Simulation summary

- CdGeAs$_2$ (100)/AlInAs$_2$ (001) [zincblende (100)] interface, coincidence cell 4: r2SCAN+rVV10 interfacial work of separation 1.80 J/m2, minimum film–substrate interatomic distance 2.45 Å, potential energy step across the interfacial dipole layer 0.17 eV
- MgGa(CN2)2(OH) (P1): r2SCANh volume 10.4 Å3/atom
- Ca$_2$PdGa (R3m, #160): r2SCAN+rVV10 N(E$_F$) 0.69 per eV per atom
- FeNi (Pmmn): DFT-r2SCAN spectral extent of optical hyperbolicity 0.00 eV, absorptive part ε$_2$ of the interband dielectric function averaged from 800 to 2500 nm 26
- Pb$_4$MgS$_2$Se$_3$ (R-3m, #166): optB88-vdW hole effective mass m$_h$* harmonically averaged over directions 0.165 m_e
- Ba2Zn2AsPO (Cm): DFT-r2SCAN volume 22.1 Å3/atom
- CaTaAsO6 (P-31c): r2SCAN shifted to the HSE06 gap index of refraction at 589 nm for light polarized perpendicular to the c-axis 2.00, n$_c$(589 nm) 1.86
- CsPdPuCl6 (P312): r2SCAN+U spontaneous magnetization 0.11 T
- a-Si$_{34}$Zr$_{5.1}$O$_{26.2}$N$_{34.7}$: r2SCAN+rVV10 (remark: a learned potential made the glass; this method failed its lab check; its conductivities tend to be low) thermal conductivity at 300 K from Allen-Feldman theory 1.06 W m-1 K-1, coefficient of thermal diffusivity at 300 K 0.520 mm²/s
- TiSi$_2$O$_6$ (C2/c, #15): DFT-r2SCAN 11 component of the elastic stiffness tensor in Voigt notation 199 GPa, 12 component of the elastic stiffness tensor in Voigt notation 70.8 GPa, 13 component of the elastic stiffness tensor in Voigt notation 54.5 GPa, 22 component of the elastic stiffness tensor in Voigt notation 202 GPa, 23 component of the elastic stiffness tensor in Voigt notation 74.8 GPa, 33 component of the elastic stiffness tensor in Voigt notation 229 GPa
- Fr$_2$Mg$_2$S$_3$ (C2/m, #12): DFT-HSE06 calculated band-gap energy 3.12 eV
- scheelite-type strontium molybdate (112) (I4$_1$/a, #88): DFT-r2SCAN E$_{surf}$ 0.60 J/m2
- YInO$_3$ (yttrium indium oxide) (Pnma, #62), electron carriers: r2SCAN + SOC S (900 K, doping 1e+18 cm⁻³) -518 μV K⁻¹, S (900 K, doping 1e+19 cm⁻³) -322 μV K⁻¹, S (900 K, doping 1e+20 cm⁻³) -143 μV K⁻¹
- Mg$_6$AlSn (Amm2, #38): TM volume 21.1 Å3/atom
- La$_2$Ni$_4$CuAs$_3$ (P-4m2, #115): DFT-r2SCAN absolute value of the nuclear quadrupole coupling constant of copper 15.9 MHz, position of the highest-frequency peak in the copper NQR spectrum 7.97 MHz
- a-La21.8Hf15.2O63: r2SCAN+rVV10 (remark: a learned potential made the glass; this method failed its lab check; its conductivities tend to be low) thermal conductivity at 600 K from Allen-Feldman theory 0.840 W m-1 K-1